1. Hf2NiAg3 (P4mm): r²SCAN E_hull 107 meV atom⁻¹, cohesive energy per atom 4.43 eV/atom, D(EF) 0.24 per eV per atom, band-structure Sommerfeld coefficient γ_band 3.42 mJ/(mol K²), ρ 11.86 g/cm^3, formation enthalpy with spin-orbit coupling -0.100 eV/atom
2. delafossite TlYbSe2: r²SCAN+rVV10 E_hull 0.0 meV atom⁻¹, cohesive energy per atom 3.91 eV/atom, D(EF) 0.66 per eV per atom, band-structure Sommerfeld coefficient γ_band 6.20 mJ/(mol K²), ρ 8.05 g/cm^3, formation enthalpy with spin-orbit coupling -1.395 eV/atom
3. LaPd4Ga8 (I4/mmm): r²SCAN E_hull 80 meV atom⁻¹, cohesive energy per atom 3.88 eV/atom, D(EF) 0.31 per eV per atom, band-structure Sommerfeld coefficient γ_band 9.4 mJ/(mol K²), ρ 8.57 g/cm^3
4. Mg2Zr7 (P-31m): r²SCAN E_hull 109 meV atom⁻¹, cohesive energy per atom 4.71 eV/atom, D(EF) 0.88 per eV per atom, band-structure Sommerfeld coefficient γ_band 18.81 mJ/(mol K²), ρ 5.41 g/cm^3
5. Hf3Ti4As4 (Immm): r²SCAN E_hull 97 meV atom⁻¹, cohesive energy per atom 5.40 eV/atom, D(EF) 0.49 per eV per atom, band-structure Sommerfeld coefficient γ_band 12.8 mJ/(mol K²), ρ 8.86 g/cm^3, formation enthalpy with spin-orbit coupling -0.918 eV/atom
6. TiRuRhAl (P4mm): PET-OMAD-S (machine-learned potential) lowest zone-center optical phonon frequency (negative if imaginary) 147.3 cm⁻¹, orientation-averaged linear thermal expansion coefficient αL(300 K) 8.029 ppm/K, linear thermal expansivity normal to the c-axis at 300 K 8.239 ppm/K, linear thermal expansion coefficient parallel to the c axis at 300 K 7.609 ppm/K, Grüneisen parameter at 300 K 1.781, isobaric heat capacity at 300 K 91.16 J/(mol K)
7. Zr2Pt2Ga (C2/c): r²SCAN E_hull 112 meV atom⁻¹, cohesive energy per atom 6.13 eV/atom, D(EF) 0.85 per eV per atom, band-structure Sommerfeld coefficient γ_band 9.95 mJ/(mol K²), ρ 11.88 g/cm^3, formation enthalpy with spin-orbit coupling -1.010 eV/atom
8. VHf3S4Te4 (P3m1), strained +1.2% in shear between [11-20] and [0001]: PBEsol+DMFT electronic specific heat coefficient Cel/T 20.42 mJ/(mol K²)
9. ScPd2Ga2 (Pmmn): r²SCAN E_hull 87 meV atom⁻¹, cohesive energy per atom 4.31 eV/atom, D(EF) 0.51 per eV per atom, band-structure Sommerfeld coefficient γ_band 6.05 mJ/(mol K²), ρ 7.91 g/cm^3
10. SrGe(BO3)2 (R-3): harmonic phonons in HSE06 (as a correction to r²SCAN's) S_vib (298 K, HSE06) 147 J/(mol K), CV (298 K, harmonic, HSE06) 154 J/(mol K), upper-to-lower edge frequency ratio of the lowest phonon band gap (HSE06, 1 if no gap) 1.08, HSE06 hybrid-functional frequency of the top Gamma-point mode excluding the LO shift 1264 cm⁻¹, largest imaginary phonon frequency (HSE06, given as negative, 0 if none) 0 cm⁻¹, lowest ω_opt(Γ) from HSE06 (< 0 if imaginary) 128 cm⁻¹
11. Mg3RhZn (Pmmn): r²SCAN E_hull 75 meV atom⁻¹, cohesive energy per atom 2.69 eV/atom, D(EF) 0.39 per eV per atom, band-structure Sommerfeld coefficient γ_band 4.65 mJ/(mol K²), ρ 4.43 g/cm^3
12. TaNiSi (F-43m): PBEsol+DMFT electronic specific heat coefficient Cel/T 5.292 mJ/(mol K²)
13. Co8N (Fm-3m), strained +4.5% in shear between [001] and [110]: PBEsol+DMFT electronic specific heat coefficient Cel/T 154.08 mJ/(mol K²)
14. W2IrRh (P4/mmm): r²SCAN lowest zone-center optical phonon frequency (negative if imaginary) 113.2 cm⁻¹, orientation-averaged linear thermal expansion coefficient αL(300 K) 6.257 ppm/K, linear thermal expansivity normal to the c-axis at 300 K 5.164 ppm/K, linear thermal expansion coefficient parallel to the c axis at 300 K 8.443 ppm/K, Grüneisen parameter at 300 K 2.345, isobaric heat capacity at 300 K 97.84 J/(mol K)
15. Y2ZnMnO6 (P21/c): r²SCAN+U entropy of lattice vibrations at 50 K 9 J/(mol K), entropy of lattice vibrations at 100 K 41 J/(mol K), entropy of lattice vibrations at 200 K 119 J/(mol K), entropy of lattice vibrations at 298 K 188 J/(mol K), entropy of lattice vibrations at 600 K 340 J/(mol K), entropy of lattice vibrations at 1000 K 462 J/(mol K)
16. ZrNb2N (P4/nmm): PBEsol+DMFT electronic specific heat coefficient Cel/T 5.700 mJ/(mol K²)
17. Laves phase CsBi2: r²SCAN+rVV10 E_hull 0.0 meV atom⁻¹, cohesive energy per atom 2.36 eV/atom, D(EF) 0.43 per eV per atom, band-structure Sommerfeld coefficient γ_band 3.03 mJ/(mol K²), ρ 8.05 g/cm^3
18. Ba3Cu2O6 (I4/mmm): r²SCAN E_hull 89 meV atom⁻¹, cohesive energy per atom 4.70 eV/atom, D(EF) 0.17 per eV per atom, band-structure Sommerfeld coefficient γ_band 4.5 mJ/(mol K²), ρ 6.29 g/cm^3
19. ReNi8 (I4/mmm): PBEsol+DMFT electronic specific heat coefficient Cel/T 33.057 mJ/(mol K²)
20. Sc3ZrSn2N2 (P3m1): r²SCAN E_hull 52 meV atom⁻¹, cohesive energy per atom 5.60 eV/atom, D(EF) 0.37 per eV per atom, band-structure Sommerfeld coefficient γ_band 6.96 mJ/(mol K²), ρ 6.00 g/cm^3, formation enthalpy with spin-orbit coupling -1.369 eV/atom
21. VCo3Al2 (P4/mmm), -2.4% [001] uniaxial strain: PBEsol+DMFT electronic specific heat coefficient Cel/T 37.194 mJ/(mol K²)
22. Ni2In-type MnNiGa: r²SCAN E_hull 0.0 meV atom⁻¹, cohesive energy per atom 3.94 eV/atom, D(EF) 0.39 per eV per atom, band-structure Sommerfeld coefficient γ_band 2.76 mJ/(mol K²), ρ 7.83 g/cm^3
23. Nb3CoN (Cmcm): r²SCAN E_hull 52 meV atom⁻¹, cohesive energy per atom 6.39 eV/atom, D(EF) 0.72 per eV per atom, band-structure Sommerfeld coefficient γ_band 8.50 mJ/(mol K²), ρ 8.39 g/cm^3
24. Fe6C3N2 (R-3m), at a pressure of 6 GPa: PBEsol+DMFT electronic specific heat coefficient Cel/T 32.95 mJ/(mol K²)
25. CaIn2O2 (P-3m1): PET-MAD, harmonic, at constant volume, on a structure that the potential relaxed and DFT didn't MLIP harmonic CV(298 K) 114.0 J/(mol K)
26. zinc-blende mercury(II) telluride (HgTe): PBEsol Grüneisen parameter at 300 K 0.546, isobaric heat capacity at 300 K 49.10 J/(mol K), S_298.15 106.42 J/(mol K) [experiment: Grüneisen parameter = -1.2 (zincblende, low-temperature limit, from thermal expansion), heat capacity = 53.8 J/(mol K) (300 K), standard entropy = 27 cal/(mol K) (298 K)]
27. TiTaB4 (Immm): r²SCAN E_hull 4 meV atom⁻¹, cohesive energy per atom 7.17 eV/atom, D(EF) 0.23 per eV per atom, band-structure Sommerfeld coefficient γ_band 3.24 mJ/(mol K²), ρ 8.54 g/cm^3, formation enthalpy with spin-orbit coupling -0.935 eV/atom
28. AuSn with 5/10 of the Au sublattice occupied by Co: r²SCAN relative volume of formation -7.45 %, ΔfH -0.1013 eV/atom, E(compound) − E(competing phases) 0.027 eV/atom
29. SrZrPt2Zn2 (P-3m1): r²SCAN E_hull 47 meV atom⁻¹, cohesive energy per atom 4.43 eV/atom, D(EF) 0.64 per eV per atom, band-structure Sommerfeld coefficient γ_band 9.00 mJ/(mol K²), ρ 9.35 g/cm^3, formation enthalpy with spin-orbit coupling -0.788 eV/atom
30. Ba2UO2(PO4)2 (P-1): r²SCAN entropy of lattice vibrations at 50 K 40 J/(mol K), entropy of lattice vibrations at 100 K 112 J/(mol K), entropy of lattice vibrations at 200 K 237 J/(mol K), entropy of lattice vibrations at 298 K 333 J/(mol K), entropy of lattice vibrations at 600 K 543 J/(mol K), entropy of lattice vibrations at 1000 K 720 J/(mol K)
31. Ca4Sc3N5 (R-3m): r²SCAN+rVV10, harmonic high-to-low edge ratio of the lowest-lying vibrational band gap at the r2SCAN level (1 if no gap opens) 1, DFT-r2SCAN zero point energy 58.2 meV atom⁻¹, entropy of lattice vibrations at 298 K at the r2SCAN level 239 J/(mol K)
32. Ag4HfTe4 (I-42m): r²SCAN+rVV10 constant-volume heat capacity (Cv, 50 K) 121.5 J/(mol K), constant-volume heat capacity (Cv, 100 K) 183.6 J/(mol K), constant-volume heat capacity (Cv, 200 K) 212.4 J/(mol K), constant-volume heat capacity (Cv, 298 K) 218.7 J/(mol K), constant-volume heat capacity (Cv, 600 K) 223.2 J/(mol K), constant-volume heat capacity (Cv, 1000 K) 224.1 J/(mol K)